DFT results

Fm-3m Mg2Si(110)/Fd-3m La2Zr2O7(110) junction
functional: r²SCAN+rVV10
ideal work of separation (W_sep): 0.814 J m-2
shortest film–substrate distance: 1.95 Å
interfacial dipole energy: 1.12 eV

cubic Se4Tl3V (I-43m)
functional: r²SCAN
net magnetic moment μ: 0.00 Bohr magnetons per atom

trigonal H6InMnV (P312)
functional: rMGGAC
remark: doubtful
net magnetic moment μ: 0.11 Bohr magnetons per atom

tetragonal SbSc2 (P4/nmm)
functional: r²SCAN
density of electronic states at εF: 0.62 per eV per atom

Fm-3m TiC(100)/R-3m Bi4Se3(0001) junction
functional: r²SCAN+rVV10
ideal work of separation (W_sep): 0.568 J m-2
shortest film–substrate distance: 2.66 Å
work function of the film minus that of the substrate: 0.170 eV

BaAgCd2F8 (P-1)
functional: r²SCAN
energy above the hull (EAH): 66 meV atom⁻¹
energy of cohesion: 3.74 eV atom⁻¹
calculated density: 5.59 g/cm³

tetragonal CdPb4Se5 (I4/mmm), biaxially strained by +2% in the (110) plane
functional: HSE06
calculated energy gap: 0.95 eV

orthorhombic BiInS3 (Pnma)
functional: r²SCAN+rVV10 and r²SCAN
phonon frequency ω of the mode with the highest Raman intensity: 274 cm^-1
area % of the strongest Raman peak: 37
scattering efficiency of the strongest Raman-active phonon: 7400 ×10⁻⁹ per cm per sr
sum of the scattering efficiencies of all Raman lines: 20000 ×10⁻⁹ per cm per sr
average electronic dielectric constant: 8.77

monoclinic Ca2N4NpSc (P2/m)
functional: r²SCAN
m*_DOS (electrons): 0.31 m0
effective conduction band density of states (300 K): 4.2e+18 cm⁻³
energy separation to the next conduction band of the same spin: 0.85 eV
separation between the spin-up and spin-down conduction band minima: 0.18 eV
hole effective mass: 1.7 m0
m*_DOS,h: 2.3 m0

tetragonal Cu4Si3Sr2Zn (P-4m2)
functional: r²SCAN
elastic shear modulus: 46.4 GPa
Young's modulus of elasticity: 118 GPa
transverse contraction ratio: 0.27
calculated density: 5.51 g/cm³
bulk modulus: 85.6 GPa
A^U: 0.55

orthorhombic Cl5Na2Np (Cmcm)
functional: r²SCAN+rVV10
atomic volume: 30.5 Å3/atom

orthorhombic B2RhRu2Y (Cmmm)
functional: r²SCAN
formation energy: -0.62 eV atom⁻¹